Calculated properties

With a model fitted to full electron-phonon transport (PBEsol, on bands fitted to HSE06's, with spin-orbit coupling), we obtain for beta-gallium(III) selenide a best power factor with holes, as a mean over directions, by a model fitted to full matrix elements of 5.4 μW/(cm K²) and a best power factor with electrons, as a mean over directions, by a model fitted to full matrix elements of 5.9 μW/(cm K²).

With a model fitted to full electron-phonon transport (PBEsol, on bands fitted to HSE06's, with spin-orbit coupling), we obtain for CaF₆Ge (Fm3̄m) a best power factor with holes, as a mean over directions, by a model fitted to full matrix elements of 3.0 μW/(cm K²).